First-principles data

Ag4Te3SeS2 [Cm] by r2SCAN -> volume of the conventional unit cell 525.1 Å³, number of atoms in the cell 20
AcMn2Si2 [I4/mmm] by r2SCAN -> volume of the conventional unit cell (Z = 2) 197.3 Å³
Al2TaNbO8 [Cm] by LDA -> volume of the conventional unit cell (24 atoms) 276.4 Å³
Li6AcSb3 [R-3m] by r2SCAN -> volume of the conventional unit cell (hexagonal axes, 30 atoms) 654.9 Å³
L12 LaPd3 by r2SCAN -> volume of the conventional unit cell 74.25 Å³, number of formula units Z 1, volume per atom 18.56 Å³
Ca5BiPO2 [Cm] by PBEsol -> volume of the conventional unit cell (18 atoms) 407.5 Å³, volume per atom 22.64 Å³
Ba2TiTaO6 [P4/mmm] by LDA -> volume of the conventional unit cell 127.5 Å³, number of formula units Z 1
ScInSe2 [R3m] by r2SCAN -> volume of the conventional unit cell (hexagonal axes, 12 atoms) 307.6 Å³
BaAl2 [P6/mmm] by r2SCAN -> volume of the conventional unit cell 94.89 Å³, number of atoms in the cell 3
B1 NaBr by revTPSS -> volume of the conventional unit cell (Z = 4) 215.6 Å³
MgY2SiO6 [I4/m] by PBEsol -> volume of the conventional unit cell (Z = 2) 202.1 Å³, volume per atom 10.11 Å³
PrMn2SiGe [Cmcm] by PBEsol -> volume of the conventional unit cell 317.2 Å³, number of atoms in the cell 20